Simulation summary

BaNb2O6 (Pbam) by r2SCAN meta-GGA -> isochoric specific heat capacity (298 K) 0.416 J g⁻¹ K⁻¹
half-Heusler YNiBi (F-43m) by r2SCAN meta-GGA -> isochoric specific heat capacity (298 K) 0.202 J g⁻¹ K⁻¹